First-principles data

Within HSE06 with spin–orbit coupling, conduction electrons in V₂Te₂O₉ (Fdd2) (remark: The electrons are so heavy that they may hop rather than move in bands, which the calculation assumes) is found to have a Seebeck coefficient at 300 K (doping 1e+18 per cm³) of -729 μV/K, a Seebeck coefficient at 300 K (doping 1e+19 per cm³) of -531 μV/K, a Seebeck coefficient at 300 K (doping 1e+20 per cm³) of -332 μV/K and a Seebeck coefficient at 300 K (doping 1e+21 per cm³) of -134 μV/K.
Within HSE06 with spin–orbit coupling, conduction electrons in B2 SrS is found to have a Seebeck coefficient at 300 K (doping 1e+18 per cm³) of -472 μV/K, a Seebeck coefficient at 300 K (doping 1e+19 per cm³) of -278 μV/K, a Seebeck coefficient at 300 K (doping 1e+20 per cm³) of -121 μV/K and a Seebeck coefficient at 300 K (doping 1e+21 per cm³) of -42 μV/K.
Holes in InSbTe3 (R3m) was studied in HSE06 with spin–orbit coupling, where its Seebeck coefficient at 300 K (doping 1e+18 per cm³) equals 54 μV/K, its Seebeck coefficient at 300 K (doping 1e+19 per cm³) equals 178 μV/K, its Seebeck coefficient at 300 K (doping 1e+20 per cm³) equals 53 μV/K and its Seebeck coefficient at 300 K (doping 1e+21 per cm³) equals 34 μV/K.
Electrons in Ti2Ni2InSb (I-42d) was studied in r²SCAN with spin–orbit coupling (remark: The undoped crystal's own electrons and holes change the coefficient by 10 μV/K or more up to 10¹⁹ per cm³ at 600 K and up to 10²⁰ at 900 K, and the second set's often at heavier doping and lower temperature too. Those values hang on the gap, and on giving electrons and holes the same relaxation time. HSE06 gives these bands a gap of 0.60 eV), where its Seebeck coefficient at 300 K (doping 1e+18 per cm³) equals -603 μV/K, its Seebeck coefficient at 300 K (doping 1e+19 per cm³) equals -406 μV/K, its Seebeck coefficient at 300 K (doping 1e+20 per cm³) equals -214 μV/K and its Seebeck coefficient at 300 K (doping 1e+21 per cm³) equals -63 μV/K.
Conduction electrons in alpha-LiErO₂ was studied in r²SCAN with spin–orbit coupling, where its Seebeck coefficient at 300 K (doping 1e+18 per cm³) equals -396 μV/K, its Seebeck coefficient at 300 K (doping 1e+19 per cm³) equals -206 μV/K and its Seebeck coefficient at 300 K (doping 1e+20 per cm³) equals -65 μV/K.
Within HSE06 with spin–orbit coupling, hole carriers in Ba₂Ag₂TeSF₂ (P4mm) is found to have a Seebeck coefficient at 300 K (doping 1e+18 per cm³) of 502 μV/K, a Seebeck coefficient at 300 K (doping 1e+19 per cm³) of 305 μV/K, a Seebeck coefficient at 300 K (doping 1e+20 per cm³) of 118 μV/K and a Seebeck coefficient at 300 K (doping 1e+21 per cm³) of 44 μV/K.
Holes in anatase HfO2 (I41/amd) was studied in r²SCAN with spin–orbit coupling, where its Seebeck coefficient at 300 K (doping 1e+18 per cm³) equals 704 μV/K, its Seebeck coefficient at 300 K (doping 1e+19 per cm³) equals 507 μV/K, its Seebeck coefficient at 300 K (doping 1e+20 per cm³) equals 317 μV/K and its Seebeck coefficient at 300 K (doping 1e+21 per cm³) equals 165 μV/K.
Holes in Te2SeO7 (Pmn21) was studied in r²SCAN with spin–orbit coupling, where its Seebeck coefficient at 300 K (doping 1e+18 per cm³) equals 578 μV/K, its Seebeck coefficient at 300 K (doping 1e+19 per cm³) equals 380 μV/K, its Seebeck coefficient at 300 K (doping 1e+20 per cm³) equals 192 μV/K and its Seebeck coefficient at 300 K (doping 1e+21 per cm³) equals 53 μV/K.
Within HSE06 with spin–orbit coupling, hole carriers in Ba₂PtH₆ (barium platinum hydride) (Cmce) is found to have a Seebeck coefficient at 300 K (doping 1e+18 per cm³) of 732 μV/K, a Seebeck coefficient at 300 K (doping 1e+19 per cm³) of 534 μV/K, a Seebeck coefficient at 300 K (doping 1e+20 per cm³) of 334 μV/K and a Seebeck coefficient at 300 K (doping 1e+21 per cm³) of 127 μV/K.
Within HSE06 with spin–orbit coupling, electrons in BaZr(PO4)2 (P-3m1) is found to have a Seebeck coefficient at 300 K (doping 1e+18 per cm³) of -485 μV/K, a Seebeck coefficient at 300 K (doping 1e+19 per cm³) of -290 μV/K, a Seebeck coefficient at 300 K (doping 1e+20 per cm³) of -121 μV/K and a Seebeck coefficient at 300 K (doping 1e+21 per cm³) of -26 μV/K.
Within r²SCAN with spin–orbit coupling, hole carriers in GaSnF₄ (gallium tin fluoride) (C2/m) is found to have a Seebeck coefficient at 300 K (doping 1e+18 per cm³) of 739 μV/K, a Seebeck coefficient at 300 K (doping 1e+19 per cm³) of 541 μV/K, a Seebeck coefficient at 300 K (doping 1e+20 per cm³) of 341 μV/K and a Seebeck coefficient at 300 K (doping 1e+21 per cm³) of 135 μV/K.
Conduction electrons in Ba₂La₂O₅ (barium lanthanum oxide) (Pnma) was studied in HSE06 with spin–orbit coupling, where its Seebeck coefficient at 300 K (doping 1e+18 per cm³) equals -406 μV/K, its Seebeck coefficient at 300 K (doping 1e+19 per cm³) equals -215 μV/K and its Seebeck coefficient at 300 K (doping 1e+20 per cm³) equals -70 μV/K.